Calculated properties

| formula | space group | functional | OH adsorption energy (BEEF-vdW) [eV] | Cl adsorption energy (BEEF-vdW) [eV] | BEEF-vdW adsorption energy of Cl relative to that of OH [eV] |
|---|---|---|---|---|---|
| Cu5Ni5Y2(001) surface | Pmmm, #47 | BEEF-vdW, on RPBE's structures | -2.07 | -2.62 | -0.55 |